rhombohedral SrB2S4 [R-3]; DFT (r2SCAN); number of electrons in occupied 2p states per B atom 2.3; number of electrons in occupied 3p states per S atom 4.6; S 3p-band center vs. VBM (occupied states) -2.03 eV
tetragonal Cu2AgPS4 [I-42m], Zn_Cu defect, in the growth that favours it most; r2SCAN with HSE06 band edges (remark: further charges may be stable); charge-state +1 formation energy (EF at the VB maximum) -0.23 eV; charge-state -1 formation energy (EF at the VB maximum) 3.67 eV
orthorhombic GaCa3Ge3 [Imm2]; DFT (r2SCAN); perceptual lightness L* 67; a* value -2; CIE 1976 b* coordinate -10; CIELAB chroma C* 10
monoclinic C8H14CuN4O6 [P21]; r2SCAN+rVV10; C46 -3.7 GPa
a-C60H23Si9O8 (mass density 2.259 g cm⁻³); r2SCAN+rVV10 (remark: a learned potential made the glass); minimum thermal conductivity at 300 K (Cahill-Pohl model) 1.8 W m-1 K-1; high-temperature amorphous limit of thermal conductivity (Cahill–Pohl) 2.8 W m-1 K-1; compressional wave velocity 9.77 km s⁻¹; transverse sound velocity 5.55 km s⁻¹
trigonal RuCoAsO6 [P-31c]; r2SCAN+U; maximum spin moment within an atomic sphere 2.64 μB; energy by which the best altermagnetic configuration is favored over the best non-altermagnetic one -36 meV per magnetic atom
monoclinic ZnGaInO4 [P2/m], (Mg_Zn–Li_Zn) defect complex, an ordered alloy; DFT (r2SCAN); lowest energy found at a separation of 4.61 Å relative to the nearest-neighbor pair (charge state -1) 0.02 eV; lowest energy found at a separation of 4.68 Å relative to the nearest-neighbor pair (charge state -1) 0.03 eV
triclinic CuSb2F12 [P-1]; r2SCAN+rVV10; Cu-projected mean phonon frequency 208 cm^-1; Sb-projected mean phonon frequency 242 cm^-1; F-projected mean phonon frequency 327 cm^-1
PtSnS [Pca21]; DFT (r2SCAN); dNN(Pt–S) 2.49 angstrom; dNN(Sn–S) 2.52 angstrom
triclinic Bi3SbO7 [P-1], N_O defect, site 2i at 0.09 0.93 0.27; r2SCAN with HSE06 band edges; trap level Et − Ev (0/+) 0.75 eV; trap depth Ec − Et (0/+) 2.78 eV; trap level Et − Ev (-/0) 0.91 eV; trap depth Ec − Et (-/0) 2.62 eV
monoclinic Zr4N3 [C2/m]; DFT (r2SCAN); real relative permittivity (n² − k²) at 633 nm -0.09; imaginary part of the dielectric function at 633 nm 17
triclinic Li2Ca2P6O18·8H2O [P-1]; hybrid DFT (HSE06); calculated lowest direct bandgap 7.41 eV; calculated Eg (with SOC) 7.34 eV
tetragonal NpPbTl2F8 [I-4m2]; r2SCAN+U; energy above hull (E_hull) 20 meV atom⁻¹; theoretical density 7.71 g/cm^3
tetragonal Cd5SSe4 [I-4m2]; PET-MAD-S 1.6 (machine-learned potential); C44 22.27 GPa; Poisson's ratio (Hill) 0.362; aggregate compressional wave velocity VP 3.630 km s⁻¹; polycrystalline transverse sound velocity 1.689 km s⁻¹; Debye temperature from elastic constants 186.3 K
trigonal GeS [P3m1], at 600 K; r2SCAN+rVV10; lattice thermal conductivity κL of an individual 100 nm crystallite along the a axis 4.8 W m-1 K-1; b-axis lattice thermal conductivity of a single 100 nm grain 4.8 W m-1 K-1; lattice thermal conductivity along the c axis within a single 100 nm grain 1.0 W m-1 K-1
monoclinic IrFeCaC2 [Cm]; DFT (r2SCAN); C44 124 GPa; C55 21.2 GPa; C66 31.2 GPa; C15 9.6 GPa; C25 -36.6 GPa; C35 -15.6 GPa